Within r2SCAN+rVV10, monoclinic Ag2In2Te3S (space group C2) is found to have a unit-cell volume of 493.1 Å³ and a number of atoms in the cell of 16. Within r²SCAN, BaO (space group P-6m2) is found to have a conventional cell volume (2 atoms) of 41.04 Å³. cotunnite-type SnCl2 (space group Pnma) was studied in rVV10, where its volume of the conventional unit cell (12 atoms) equals 316.8 Å³ and its volume per atom equals 26.40 Å³. Within GGA-PBEsol, monoclinic Cu4Rh2NiAl7 (space group C2/m) is found to have a unit-cell volume of 358.6 Å³ and a number of atoms in the cell of 28. Within r²SCAN, Cu6SnWSe8 (space group F-43m) is found to have a volume of the conventional unit cell of 1440 Å³ and a number of atoms in the cell of 64. Cr2Ru (space group Fd-3m) was studied in r²SCAN, where its volume of the conventional unit cell equals 289.9 Å³, its number of formula units Z equals 8 and its volume per atom equals 12.08 Å³. Within PET-MAD-S 1.6 (machine-learned potential), rhombohedral Pd5Sn (space group R32) is found to have a cell volume (hexagonal axes) of 283.6 Å³, a number of atoms in the cell of 18 and a volume per atom of 15.75 Å³. Within WC, hexagonal MgNi2Te3 (space group P6322) is found to have a unit cell volume of 246.9 Å³ and a number of atoms in the cell of 12.